Cu2AgSb [P4/mmm] by DFT (LDA) -> volume of the conventional unit cell 61.16 Å³, number of atoms in the cell 4, volume per atom 15.29 Å³
Pb7Ge5O16 [Pm] by MACE-MPA-0 (machine-learned potential) (remark: doubtful: it relaxed to a cell whose proportions differ from the given one's by over 8%) -> unit cell volume (28 atoms) 509.1 Å³
MgPd2Ga [P4/mmm] by SCAN -> volume of the unit cell 58.63 Å³, number of formula units Z 1
AuCl [Fm-3m] by revPBE -> unit cell volume (8 atoms) 184.7 Å³, volume per atom 23.09 Å³
Dy4TiS6 [C2/m] by DFT-r2SCAN -> unit cell volume (Z = 2) 480.0 Å³
CrRuIrGe [F-43m] by DFT-PBE -> unit-cell volume (16 atoms) 222.6 Å³
ordered Cd0.5Zn0.5Se [P3m1] by optB88-vdW -> unit cell volume (4 atoms) 107.0 Å³, volume per atom 26.75 Å³
RuNi2Al3 [P4/mmm] by DFT-PBEsol -> volume of the conventional unit cell 73.74 Å³, number of atoms in the cell 6
Sc5GaN6 [P-6m2] by DFT-r2SCAN -> volume of the unit cell 156.1 Å³, number of formula units Z 1
NbWTi2O8 [Immm] by DFT-PBEsol -> conventional cell volume (Z = 2) 261.4 Å³
NiNb2Te2O10 [P-1] by r2SCAN+U -> volume of the conventional unit cell 191.1 Å³, number of formula units Z 1
cubic BAs by DFT-r2SCAN -> unit cell volume (8 atoms) 109.5 Å³
NaCa2TiO4 [Cmmm] by DFT-r2SCAN -> cell volume V 199.0 Å³, number of formula units Z 2
Sc2PdPt [Fm-3m] by DFT-r2SCAN -> cell volume V 283.8 Å³, number of atoms in the cell 16
HgPb2Sn3Te5Se [Cm] by DFT-PBEsol -> volume of the conventional unit cell (24 atoms) 732.2 Å³, volume per atom 30.51 Å³
Ti5Ni4Zn [P4/mmm] by DFT-r2SCAN -> unit cell volume 138.8 Å³, number of formula units Z 1